Formula	Symmetry	System	Functional	Remark	Net magnetic moment [μB per atom]
SrV<sub>3</sub>O<sub>8</sub>	C2/m	-	r2SCAN+U	the magnetic order is undecided	0.08
Ti<sub>3</sub>Al<sub>2</sub>O	P4<sub>1</sub>32	-	r2SCAN	-	0.00
Mn3FeB16	P2/m	-	r2SCAN	the magnetic order is undecided	0.03
MgSc2Br6	C2/m	-	r2SCAN+rVV10	-	0.00
BaTa<sub>2</sub>O<sub>6</sub>	Pbam	-	HSE06	-	0.00
Sr2RuFeO6	C2/m	-	rev-vdW-DF2+U	-	0.47
La<sub>2</sub>Co<sub>2</sub>Al	C2/c	-	r2SCAN	-	0.00
MoWFe<sub>6</sub>	C2/m	2/2 superlattice	PBEsol	-	1.29
La<sub>3</sub>Os	Pnma	-	r2SCAN	-	0.00
PtSnSb<sub>2</sub>	Immm	-	r2SCAN+rVV10	-	0.00
orthorhombic TmFeO<sub>3</sub>	-	-	LDA	4f moments left out	0.20
Sc<sub>3</sub>IBr<sub>7</sub>	Cm	-	r2SCAN+rVV10	-	0.09